| formula | space group | method | result | observed |
|---|---|---|---|---|
| PtPoBr2 | P21/m | r2SCAN+rVV10 | E_hull 0.0 meV per atom; cohesive energy 3.30 eV/atom; crystallographic density D_x 8.73 g/cc; formation energy per atom including spin-orbit coupling -0.332 eV/atom | - |
| CsNa2GaF6 | R3 | r2SCAN meta-GGA | E_hull 75 meV per atom; cohesive energy 4.07 eV/atom; crystallographic density D_x 3.87 g/cc | - |
| Cs8HfMo6O24 | C2/m | r2SCAN meta-GGA | E_hull 0.0 meV per atom; cohesive energy 5.31 eV/atom; crystallographic density D_x 4.57 g/cc; formation energy per atom including spin-orbit coupling -2.393 eV/atom | - |
| NaMnCl4 | C2/c | r2SCAN+U+rVV10 | E_hull 7 meV per atom; crystallographic density D_x 2.59 g/cc | - |
| KGaPo2 | I4/mcm | r2SCAN+rVV10 | E_hull 0.0 meV per atom; cohesive energy 2.85 eV/atom; crystallographic density D_x 6.48 g/cc; formation energy per atom including spin-orbit coupling -0.567 eV/atom | - |
| Mg4SiS6 | Cc | r2SCAN meta-GGA | E_hull 44 meV per atom; cohesive energy 4.07 eV/atom; crystallographic density D_x 2.22 g/cc | - |
| KCaZnBr5 | C2/c | r2SCAN+rVV10 | E_hull 26 meV per atom; cohesive energy 3.26 eV/atom; crystallographic density D_x 3.45 g/cc | - |
| Ca2NiF6 | P4_2/mnm | r2SCAN+U | E_hull 71 meV per atom; crystallographic density D_x 3.30 g/cc | - |
| C18H38FeN14Ni | P-1 | r2SCAN+rVV10 | E_hull 139 meV per atom; cohesive energy 4.35 eV/atom; crystallographic density D_x 1.59 g/cc | - |
| LaFeGe2O7 | P2_1/c | r2SCAN+U | E_hull 3 meV per atom; crystallographic density D_x 5.26 g/cc | - |
| Ca2AmSbO6 | Pc | r2SCAN meta-GGA | E_hull 0.0 meV per atom; cohesive energy 5.37 eV/atom; crystallographic density D_x 6.71 g/cc; formation energy per atom including spin-orbit coupling -2.776 eV/atom | - |
| silver antimony sulfide (AgSbS2) | Pnma | r2SCAN meta-GGA | E_hull 16 meV per atom; cohesive energy 3.08 eV/atom; crystallographic density D_x 5.10 g/cc; formation energy per atom including spin-orbit coupling -0.240 eV/atom | AgSbS2 (phase not stated): density 5.2 g/cm³, formation enthalpy -103 kJ/mol (298 K, EMF) |
| CuInZrSe3 | P21/m | r2SCAN meta-GGA | E_hull 66 meV per atom; cohesive energy 4.21 eV/atom; crystallographic density D_x 5.72 g/cc | - |
| Ba2Cu2RhF12 | P-1 | r2SCAN meta-GGA | E_hull 0.0 meV per atom; cohesive energy 4.35 eV/atom; crystallographic density D_x 5.34 g/cc | - |
| tetragonal lanthanum niobate | - | r2SCAN meta-GGA | E_hull 0.0 meV per atom; cohesive energy 7.05 eV/atom; crystallographic density D_x 5.78 g/cc | LaNbO4 (monoclinic, C2/c): density 5.906 g/cm³ (powder, X-ray density, XRD unit cell) |
| Rb2Hg3Cl8 | C2/m | r2SCAN+rVV10 | E_hull 43 meV per atom; cohesive energy 2.39 eV/atom; crystallographic density D_x 4.34 g/cc; formation energy per atom including spin-orbit coupling -1.284 eV/atom | - |